Simulation summary

crystal  symmetry  case  method  remark  result
C16H12N2S3  P-1  -  r²SCAN+rVV10  -  CBM effective mass 12.00 mₑ
SrAlSi5O2N7  P1  -  r2SCAN meta-GGA  -  E above hull 21 meV atom⁻¹; energy of cohesion 5.99 eV atom⁻¹; crystallographic density Dx 3.27 g/cc
CoSn2F11  Ibam  -  r²SCAN+U  -  atomic volume 13 Å³/atom
Ba4FeIr2O10  Cmc21  -  r²SCAN+U  -  average Bader charge of Ba 1.60 e; average Bader charge of Fe 1.81 e; average Bader charge of Ir 1.75 e; average Bader charge of O -1.17 e
SrSnOTe  Pnma  temp. 300 K  r²SCAN+rVV10  -  frequency at 50% cumulative lattice thermal conductivity for 100 nm grains 38 cm^-1; frequency at 90% cumulative lattice thermal conductivity for 100 nm grains 141 cm^-1
Y2NiRh4P3  P-4m2  -  r2SCAN meta-GGA  -  principal component of the electric field gradient at the yttrium site -1.92 ×10²¹ V/m²; quadrupole asymmetry parameter for yttrium 0.13; principal component of the electric field gradient at the nickel site 0.17 ×10²¹ V/m²; quadrupole asymmetry parameter for nickel 0.00; magnitude of the Ni quadrupole coupling constant 0.669 MHz; highest Ni NQR frequency 0.334 MHz
Mg4RhPdGe2  P-6m2  -  SG4  -  calculated band gap 0.0 eV
RbReO3S  P21/c  -  r2SCAN meta-GGA  -  per-atom electron population of the occupied S(3p) states 4.5; S 3p-band center vs. VBM (occupied states) -0.99 eV
Cs2Sb2OTe3  P1  -  DFT (PBEsol)  -  ΔEf -0.7 eV atom⁻¹
BaPb3O4  I4mm  +1.5% uniaxial strain along [100], other dimensions held  DFT (PBEsol)  -  static εr 18
AlP(001)/ZrN interface  -  -  r²SCAN with HSE06 band edges  this method failed a lab check: a barrier's change between two contacts on one III–V crystal; this method failed a lab check: a barrier's change between two nitrides or other such compounds on Si or Ge  electron barrier height 0.75 eV; hole barrier height 1.50 eV
La2Mn2CGa2  C2/m  -  AM05  -  electronic density of states near the Fermi level (within about 0.2 eV) 0.877 states/eV per atom; spin polarization around the Fermi energy -42.96 %; highest spin magnetic moment among all atomic sites 1.624 μ_B